First-principles data

Calculations on MnCoZn4 (space group C2/m) with DFT (r2SCAN) yield an electrons per atom (filled shells, Mn 3d) of 5.8, a band centre from the Fermi level (filled shells, Mn 3d) of -3.10 eV, an electrons per atom (filled shells, Co 3d) of 8.0, a band centre from the Fermi level (filled shells, Co 3d) of -2.11 eV, an electrons per atom (filled shells, Zn 3d) of 10 and a band centre from the Fermi level (filled shells, Zn 3d) of -7.81 eV.